1. Ga₃O₃N (#166), oxygen vacancy: r2SCAN, against HSE06's band edges oxygen vacancy donor level below the conduction band minimum 1.37 eV, ionisation energy of the defect's deepest level with respect to the closer band edge 1.37 eV